{"formula": "amorphous aluminum silicon zirconium oxide (Al0.62Si0.28Zr0.1O1.69)", "xc": "r2SCAN+rVV10", "remark": "a learned potential made the glass; this method failed its lab check; its conductivities tend to be low", "κAF at 600 K [W/(m·K)]": 1.36}
{"formula": "amorphous titanium hafnium lanthanum oxide (Ti0.5Hf0.3La0.2O1.9)", "xc": "r2SCAN+rVV10", "remark": "a learned potential made the glass; this method failed its lab check; its conductivities tend to be low", "κAF at 600 K [W/(m·K)]": 1.03}
{"formula": "amorphous Zn42Zr30In28 oxide", "xc": "r2SCAN+rVV10", "remark": "a learned potential made the glass; this method failed its lab check; its conductivities tend to be low", "κAF at 100 K [W/(m·K)]": 0.469, "κAF at 150 K [W/(m·K)]": 0.626, "κAF at 200 K [W/(m·K)]": 0.735, "κAF at 250 K [W/(m·K)]": 0.810, "κAF at 400 K [W/(m·K)]": 0.923, "κAF at 500 K [W/(m·K)]": 0.956}
{"formula": "amorphous indium zinc silicon tin oxide (In0.54Zn0.34Si0.06Sn0.06O1.39)", "xc": "r2SCAN+rVV10", "remark": "a learned potential made the glass; this method failed its lab check; its conductivities tend to be low", "κAF at 600 K [W/(m·K)]": 0.829}
{"formula": "amorphous As32Ge31Te37", "xc": "r2SCAN+rVV10", "remark": "a learned potential made the glass; this method failed its lab check; its conductivities tend to be low", "κAF at 600 K [W/(m·K)]": 0.148}
{"formula": "amorphous Ti-doped ZrO2 (16 cation % Ti)", "xc": "r2SCAN+rVV10", "remark": "a learned potential made the glass; this method failed its lab check; its conductivities tend to be low", "κAF at 600 K [W/(m·K)]": 1.25}
{"formula": "amorphous S-As (26 at.% As, balance S)", "xc": "r2SCAN+rVV10", "remark": "a learned potential made the glass; this method failed its lab check; its conductivities tend to be low", "κAF at 600 K [W/(m·K)]": 0.178}
{"formula": "amorphous silicon lithium aluminum strontium oxide (Si0.5Li0.23Al0.15Sr0.12O1.46)", "xc": "r2SCAN+rVV10", "remark": "a learned potential made the glass; this method failed its lab check; its conductivities tend to be low", "κAF at 600 K [W/(m·K)]": 1.06}
{"formula": "amorphous Sn11Te89", "xc": "r2SCAN+rVV10", "remark": "a learned potential made the glass; this method failed its lab check; its conductivities tend to be low", "κAF at 100 K [W/(m·K)]": 0.151, "κAF at 150 K [W/(m·K)]": 0.157, "κAF at 200 K [W/(m·K)]": 0.159, "κAF at 250 K [W/(m·K)]": 0.160, "κAF at 400 K [W/(m·K)]": 0.161, "κAF at 500 K [W/(m·K)]": 0.161}
{"formula": "amorphous tantalum zirconium yttrium scandium oxide (Ta0.36Zr0.28Y0.2Sc0.16O2)", "xc": "r2SCAN+rVV10", "remark": "a learned potential made the glass; this method failed its lab check; its conductivities tend to be low", "κAF at 100 K [W/(m·K)]": 0.434, "κAF at 150 K [W/(m·K)]": 0.605, "κAF at 200 K [W/(m·K)]": 0.729, "κAF at 250 K [W/(m·K)]": 0.817, "κAF at 400 K [W/(m·K)]": 0.957, "κAF at 500 K [W/(m·K)]": 1.00}
{"formula": "amorphous Se-As-Si (27 at.% As and 23 at.% Si, balance Se)", "xc": "r2SCAN+rVV10", "remark": "a learned potential made the glass; this method failed its lab check; its conductivities tend to be low", "κAF at 100 K [W/(m·K)]": 0.124, "κAF at 150 K [W/(m·K)]": 0.135, "κAF at 200 K [W/(m·K)]": 0.142, "κAF at 250 K [W/(m·K)]": 0.145, "κAF at 400 K [W/(m·K)]": 0.151, "κAF at 500 K [W/(m·K)]": 0.152}
{"formula": "a-Zn–Ge–Sn–O (18.1 at.% Zn, 11.4 at.% Ge, 9.8 at.% Sn and 60.6 at.% O)", "xc": "r2SCAN+rVV10", "remark": "a learned potential made the glass; this method failed its lab check; its conductivities tend to be low", "κAF at 100 K [W/(m·K)]": 0.436, "κAF at 150 K [W/(m·K)]": 0.567, "κAF at 200 K [W/(m·K)]": 0.652, "κAF at 250 K [W/(m·K)]": 0.710, "κAF at 400 K [W/(m·K)]": 0.801, "κAF at 500 K [W/(m·K)]": 0.829}